DFT results

r2SCAN+U gives MnVO4 in P21 a largest atomic moment of 3.31 μB, a magnetisation of 0.74 T and a lead of parallel spins over the best other order of 6 meV per magnetic atom.

r2SCAN predicts that RbSr2GdSn12O16 in P3 (remark: the magnetic order is undecided) has a largest atomic moment of 6.87 μB, a magnetisation of 0.14 T and a lead of parallel spins over the best other order of 0.0 meV per magnetic atom.